DFT results

Calculations on wurtzite BP in P63mc with PBEsol on HSE06 bands+SOC yield a c-axis hole mobility at 300 K of 1639 cm² V⁻¹ s⁻¹. As measured, BP (F-43m) has a hole mobility of 500 cm²/(V s) (300 K, drift mobility, purest material).